Calculated properties

compound & space group & method & formation energy [eV/atom] & expt. \\
\hline
HgTe & F-43m & r²SCAN+D3 & -0.2 & formation enthalpy -33.9 kJ/mol, or -0.176 eV/atom (298 K) \\
SrNi$_{2}$Sn & #194 & r2SCAN & -0.3 & - \\
TiAuAl & P-6m2 & rSCAN & -0.5 & - \\
BeBr2 & Ibam & MACE-MPA-0 (a learned potential that was trained on PBE), at its own relaxed structure and not DFT's & -1.0 & formation enthalpy -353.7 kJ/mol (298 K) \\
Ag2Ga & P-62m & r²SCAN+rVV10 & 0.0 & - \\
TcAg2Zn & P4/nmm & r2SCAN & 0.0 & - \\
Rb$_{2}$YbMgSb$_{2}$ & #115 & r²SCAN+rVV10 & -0.8 & - \\
CsNO$_{2}$ & #44 & LDA & -1.2 & CsNO2 (Pm-3m): formation enthalpy -85 kcal/mol (298 K) \\